Computed values

Task: estimate the r2SCAN with spin–orbit coupling result for stannite-type Cu₂HgSiTe₄ (remark: The undoped crystal's own electrons and holes change the coefficient by 10 μV/K or more up to 10¹⁸ per cm³ at 300 K, up to 10¹⁹ at 600 K and up to 10²⁰ at 900 K, and the second set's often at heavier doping and lower temperature too. Those values, of which some even have their sign reversed, hang on the gap, and on giving electrons and holes the same relaxation time. r2SCAN usually makes a gap too narrow. HSE06 gives these bands a gap of 0.65 eV).
Answer: undoped Seebeck coefficient at 300 K -151 uV/K, undoped Seebeck coefficient at 600 K -107 uV/K and undoped Seebeck coefficient at 900 K -90 uV/K